DFT results

At the LDA level, Ge1 Hf1 Si3 Ti1 (C2) shows a cell volume V of 179.4 Å³ and a number of formula units Z of 2.